First-principles data

Q: What does r2SCAN+rVV10 give for C22H22Ag2N8O6S2 in P-1, no. 2?
A: The field gradient Vzz (Ag) is -25.1 ×10²¹ V/m², the field gradient's asymmetry (Ag) is 0.25, the field gradient Vzz (S) is 0.59 ×10²¹ V/m², the field gradient's asymmetry (S) is 0.17, the quadrupole coupling size (S) is 0.998 MHz and the highest NQR line (S) is 0.502 MHz.

Q: What does r²SCAN give for TiNiPdPt in I-4m2, no. 119?
A: The field gradient Vzz (Pd) is 1.13 ×10²¹ V/m², the field gradient's asymmetry (Pd) is 0.00, the quadrupole coupling size (Pd) is 18.0 MHz and the highest NQR line (Pd) is 5.40 MHz.

Q: What does r2SCAN+U give for CuRuO3 in Im-3, no. 204?
A: The field gradient Vzz (Ru) is -0.92 ×10²¹ V/m², the field gradient's asymmetry (Ru) is 0.00, the quadrupole coupling size (Ru) is 10.2 MHz, the highest NQR line (Ru) is 3.07 MHz, the field gradient Vzz (O) is -8.02 ×10²¹ V/m² and the field gradient's asymmetry (O) is 0.46.

Q: What does r2SCAN+U give for SrFeF6 in P-1, no. 2?
A: The field gradient Vzz (Sr) is -5.31 ×10²¹ V/m², the field gradient's asymmetry (Sr) is 0.35, the quadrupole coupling size (Sr) is 39.2 MHz, the highest NQR line (Sr) is 6.46 MHz, the field gradient Vzz (Fe) is 6.57 ×10²¹ V/m² and the field gradient's asymmetry (Fe) is 0.81.

Task: estimate the r²SCAN result for SrCa2Ga3 in Cmmm, no. 65.
Answer: field gradient Vzz (Sr) -1.10 ×10²¹ V/m², field gradient's asymmetry (Sr) 0.27, quadrupole coupling size (Sr) 8.13 MHz, highest NQR line (Sr) 1.35 MHz, field gradient Vzz (Ca) 0.33 ×10²¹ V/m² and field gradient's asymmetry (Ca) 0.16

Q: What does r²SCAN give for TiNbC in R-3m, no. 166?
A: The field gradient Vzz (Ti) is 1.40 ×10²¹ V/m², the field gradient's asymmetry (Ti) is 0.00, the quadrupole coupling size (Ti) is 8.37 MHz, the highest NQR line (Ti) is 1.79 MHz, the field gradient Vzz (Nb) is -1.52 ×10²¹ V/m² and the field gradient's asymmetry (Nb) is 0.00.

Q: What does r²SCAN give for Cs2IrAgH6 in P-3m1, no. 164?
A: The field gradient Vzz (H) is 1.17 ×10²¹ V/m², the field gradient's asymmetry (H) is 0.04, the quadrupole coupling size (H) is 0.081 MHz and the highest NQR line (H) is 0.062 MHz.

Q: What does r2SCAN+rVV10 give for KLuBeSe3 in Cmcm, no. 63?
A: The field gradient Vzz (K) is -0.50 ×10²¹ V/m², the field gradient's asymmetry (K) is 0.22, the quadrupole coupling size (K) is 0.731 MHz, the highest NQR line (K) is 0.369 MHz, the field gradient Vzz (Lu) is 9.22 ×10²¹ V/m² and the field gradient's asymmetry (Lu) is 0.19.

Task: estimate the r²SCAN result for Fe2NiIr in I4/mmm, no. 139.
Answer: field gradient Vzz (Fe) -0.97 ×10²¹ V/m², field gradient's asymmetry (Fe) 0.00 and field gradient's asymmetry (Ni) 0.00

Task: estimate the r²SCAN result for CrFe2Zn in Cmmm, no. 65.
Answer: field gradient Vzz (Zn) -3.43 ×10²¹ V/m², field gradient's asymmetry (Zn) 0.24, quadrupole coupling size (Zn) 10.1 MHz and highest NQR line (Zn) 3.00 MHz

Task: estimate the r²SCAN result for TaWMo in Fmm2, no. 42.
Answer: field gradient Vzz (Mo) -1.62 ×10²¹ V/m², field gradient's asymmetry (Mo) 0.88, quadrupole coupling size (Mo) 0.859 MHz and highest NQR line (Mo) 0.232 MHz

Q: What does r²SCAN give for SrCa4Ag2 in P21/m, no. 11?
A: The field gradient Vzz (Sr) is 1.79 ×10²¹ V/m², the field gradient's asymmetry (Sr) is 0.95, the quadrupole coupling size (Sr) is 13.2 MHz and the highest NQR line (Sr) is 2.04 MHz.

Q: What does r²SCAN give for La3Y2In in P-1?
A: The field gradient Vzz (In) is -4.53 ×10²¹ V/m², the field gradient's asymmetry (In) is 0.77, the quadrupole coupling size (In) is 84.5 MHz and the highest NQR line (In) is 13.4 MHz.

Q: What does r2SCAN+rVV10 give for C9H13Cl2CuN3 in P-1, no. 2?
A: The field gradient Vzz (Cu) is -10.5 ×10²¹ V/m², the field gradient's asymmetry (Cu) is 0.16, the quadrupole coupling size (Cu) is 55.7 MHz and the highest NQR line (Cu) is 28.0 MHz.

Q: What does r²SCAN give for CaCuN in P42/mmc, no. 131?
A: The field gradient Vzz (Ca) is -2.66 ×10²¹ V/m², the field gradient's asymmetry (Ca) is 0.00, the quadrupole coupling size (Ca) is 2.63 MHz, the highest NQR line (Ca) is 0.563 MHz, the field gradient Vzz (Cu) is -10.6 ×10²¹ V/m² and the field gradient's asymmetry (Cu) is 0.19.

Q: What does r²SCAN give for BaCo2AsP in I4mm?
A: The field gradient Vzz (P) is 0.81 ×10²¹ V/m² and the field gradient's asymmetry (P) is 0.00.

Task: estimate the r²SCAN result for RbLiTlF5 in C2/c, no. 15.
Answer: field gradient Vzz (Rb) 6.72 ×10²¹ V/m², field gradient's asymmetry (Rb) 0.38, quadrupole coupling size (Rb) 21.7 MHz, highest NQR line (Rb) 11.1 MHz, field gradient Vzz (Li) 0.027 ×10²¹ V/m² and field gradient's asymmetry (Li) 0.28

Task: estimate the r²SCAN result for alpha-MoB.
Answer: field gradient Vzz (Mo) 0.90 ×10²¹ V/m², field gradient's asymmetry (Mo) 0.81, quadrupole coupling size (Mo) 0.478 MHz, highest NQR line (Mo) 0.130 MHz, field gradient Vzz (B) -0.27 ×10²¹ V/m² and field gradient's asymmetry (B) 0.16

Q: What does r²SCAN give for NaLa2OsO6 in P21/c?
A: The field gradient Vzz (Na) is 0.45 ×10²¹ V/m², the field gradient's asymmetry (Na) is 0.88, the quadrupole coupling size (Na) is 1.12 MHz, the highest NQR line (Na) is 0.631 MHz, the field gradient Vzz (La) is -11.7 ×10²¹ V/m² and the field gradient's asymmetry (La) is 0.29.

Task: estimate the r²SCAN result for CsSnPO4 in Pnma, no. 62.
Answer: field gradient Vzz (Cs) 10.0 ×10²¹ V/m², field gradient's asymmetry (Cs) 0.67, quadrupole coupling size (Cs) 0.830 MHz, highest NQR line (Cs) 0.169 MHz, field gradient Vzz (Sn) -24.0 ×10²¹ V/m² and field gradient's asymmetry (Sn) 0.04

Q: What does r²SCAN give for BaPt3In2 in P6/mmm, no. 191?
A: The field gradient Vzz (Ba) is 3.68 ×10²¹ V/m², the field gradient's asymmetry (Ba) is 0.00, the quadrupole coupling size (Ba) is 21.0 MHz, the highest NQR line (Ba) is 10.5 MHz, the field gradient Vzz (In) is -13.2 ×10²¹ V/m² and the field gradient's asymmetry (In) is 0.00.

Q: What does r2SCAN+rVV10 give for Tl2PbZnBr6 in P1, no. 1?
A: The field gradient Vzz (Pb) is 23.7 ×10²¹ V/m², the field gradient's asymmetry (Pb) is 0.20, the field gradient Vzz (Zn) is 0.98 ×10²¹ V/m², the field gradient's asymmetry (Zn) is 0.51, the quadrupole coupling size (Zn) is 2.90 MHz and the highest NQR line (Zn) is 0.832 MHz.

Q: What does r²SCAN give for V12Zn3Ge in Pmmm, no. 47?
A: The field gradient Vzz (Ge) is 1.27 ×10²¹ V/m², the field gradient's asymmetry (Ge) is 0.68, the quadrupole coupling size (Ge) is 6.01 MHz and the highest NQR line (Ge) is 0.963 MHz.

Task: estimate the r²SCAN result for Sr2PtZrO6 in Fm-3m, no. 225.
Answer: field gradient Vzz (Sr) 0.00 ×10²¹ V/m², field gradient Vzz (Pt) 0.00 ×10²¹ V/m², field gradient Vzz (Zr) 0.00 ×10²¹ V/m², field gradient Vzz (O) 9.88 ×10²¹ V/m², field gradient's asymmetry (O) 0.00 and quadrupole coupling size (O) 6.11 MHz